Formula	Space group	Functional	r2SCAN electron-phonon coupling constant λ at a doping of 0.1 holes per atom	ω_log (r2SCAN, 0.1 holes/atom) [meV]	Anisotropic T_c at a doping of 0.1 holes per atom (r2SCAN) [K]	Superconducting critical temperature T_c at a hole concentration of 0.1 per atom in r2SCAN [K]
SnBi4Po7	P-3m1, #164	r2SCAN meta-GGA	0.69	5.8	2.2	2.1